crystal  space group  theory  electronic specific heat coefficient Cel/T [mJ/(mol K²)]
2H-VSe2  P63/mmc  PBEsol+DMFT  15.609